Computed values

## monoclinic C6H14Cl2Na2O9S2 [C2/c, #15]
r²SCAN+rVV10 results
abs(CQ) for S: 3.03 MHz
highest NQR transition frequency for S: 1.56 MHz
Cl-site Vzz: 34.4 ×10²¹ V/m²
EFG asymmetry (Cl): 0.07
abs(CQ) for Cl: 67.9 MHz
highest NQR transition frequency for Cl: 34.0 MHz

## a-S-Ge (40 at.% Ge, balance S)
HSE06 results
remark: a learned potential made the glass
calculated Eg excluding tail states: 2.57 eV

## trigonal IrCo4Ag intermetallic [P3m1, #156]
r²SCAN results
lattice parameter along the a axis: 2.628 Å
unit-cell parameter c: 12.67 Å
ρ_calc: 11.74 g/cm3
average nearest-neighbor distance: 2.478 Å

## monoclinic barium iron oxide (Ba2FeO4) [P21/c, #14], (011) facet, outermost layer O, subsurface BaO2, from the bulk band edges
r²SCAN+U results
surface ionization potential (IP): 4.38 eV